Computed values

We ran DFT-PBEsol on Mn2ZrB4 (space group Imm2) (remark: doubtful: it relaxed to a cell whose proportions differ from the given one's by over 8%) and found that its energy of mixing ΔE_mix (reference states: Zr3B4 and Mn3B4, both in space group Immm) is 141.7 meV atom⁻¹, its polycrystalline Poisson's ratio ν (Hill average) is 0.294, its speed of sound (longitudinal, polycrystalline) is 7.598 km/s, its v_t (polycrystal) is 4.102 km/s and its Debye temperature from elastic wave velocities is 651.2 K.